Calculated properties

Task: estimate the v2-sregTM result for a neutral O vacancy (site 5 of 8) in HfNbTi2O8 (Pmm2) (24-atom cell).
Answer: density of states N(E) averaged over approximately E_F ± 0.4 eV 0.342 states/eV per atom

Task: estimate the DFT-r2SCAN result for yttrium rhodium silicide (YRh6Si4) (#187).
Answer: interband imaginary permittivity ε″ at 3 eV 15 and interband imaginary permittivity ε″ at 5 eV 8.8

Q: What does r2SCAN+rVV10 give for Sb-121 Mossbauer data on barium platinum antimonide (BaPtSb) (#109)?
A: The chemical isomer shift of antimony with respect to InSb is 1.20 mm/s, the Mössbauer quadrupole coupling of antimony is 4.64 mm/s, the EFG tensor eigenvalue V_zz for Sb is -10.6 ×10²¹ V/m² and the EFG asymmetry parameter η at the Sb site is 0.28.

Task: estimate the DFT-r2SCAN result for NaTlSiF6 (P312).
Answer: mean atomic volume 16.4 Å3/atom

Task: estimate the DFT-r2SCAN result for K3PO4 (#62).
Answer: mean K on-site force constant 48 N/m, mean P on-site force constant 988 N/m and mean O on-site force constant 293 N/m

Q: What does r2SCAN+rVV10 give for Rb3BiNp2Se6 (C2/m)?
A: The magnetic moment per atom is 0.67 Bohr magnetons per atom.

Task: estimate the the study of a defect in HSE06 (with r2SCAN's lattice and size correction) result for hydrogen at an interstitial site in In4GeS4 (#205).
Answer: HSE06 defect formation energy of interstitial hydrogen in the +1 charge state (Fermi level at the VBM, H2 gas reservoir) -0.36 eV

Task: estimate the r2SCAN+rVV10 with HSE06 band edges result for Cu vacancy in stannite Cu2CdSiTe4 (I-42m) (in the growth that favours it most).
Answer: formation energy in the 0 charge state with the Fermi level at the valence band maximum 0.48 eV and formation energy in the -1 charge state with the Fermi level at the valence band maximum 0.52 eV

Task: estimate the DFT-r2SCAN result for zinc beryllium selenide (ZnBe2Se3) (#9) (temperature: 600 K).
Answer: intragrain lattice thermal conductivity along a for a grain size of 100 nm 4.8 W m⁻¹ K⁻¹, lattice contribution to the thermal conductivity along b within one grain of size 100 nm 4.2 W m⁻¹ K⁻¹ and κ_L along c in a single 100 nm grain 5.0 W m⁻¹ K⁻¹

Task: estimate the DFT-r2SCAN result for strontium zinc oxide (SrZnO2) (#152).
Answer: E(VB) − E(VB−1) 0.00 eV

Q: What does DFT-r2SCAN give for an isolated Ru solute atom in orthorhombic Mo2C (remark: it replaces Mo)?
A: The heat of solution ΔH_sol at the solubility limit is 0.78 eV and the misfit volume ΔV is -1.4 Å³ per solute atom.

Q: What does DFT-PBEsol give for zirconium cadmium carbide (Zr2CdC) (#166)?
A: The magnetic moment per atom is 0.00 Bohr magnetons per atom.